DFT results

DFT-r2SCAN predicts that MgO₃Si post-perovskite has a softest optical mode frequency at q = 0 (negative if unstable) of 205.4 1/cm, a linear CTE α_avg (300 K) of 8.198 ppm/K, a Grüneisen coefficient at a temperature of 300 K of 1.698, a C_p(300 K) of 80.65 J/(mol K) and an entropy S at T = 298.15 K of 55.45 J/(mol K). Measurements on MgO3Si (enstatite, Pbca) find a Grüneisen parameter of 1.23 (300 K) and a standard entropy of 66.17 J/(mol K) (298 K, assessed for consistency with phase equilibria). Measurements on MgO3Si (orthoenstatite, Pbca) find a linear thermal expansion coefficient of 12 10⁻⁶/K (mean up to 1000 C, approximate). Measurements on MgO3Si (orthorhombic enstatite, Pbca) find a heat capacity of 82.1 J/(mol K) (300 K).